* Nb₀.₅Ta₀.₅S₂ (space group P6₃/mmc), random mixed crystal: r2SCAN+rVV10 mixing energy per atom (ΔE_mix) -4.1 meV atom⁻¹, interaction parameter of mixing Ω_mix -0.049 eV per shared site, net spin magnetic moment per atom 0.00 Bohr magnetons per atom, mass density 5.69 g/cc, volume expansion relative to Vegard's rule 0.2 %